Computed values

Compound, Space group, Method, B_0 [GPa]
platinum aluminum germanide Pt4Al3Ge, No. 6, PET-OMAD-S (machine-learned potential), 151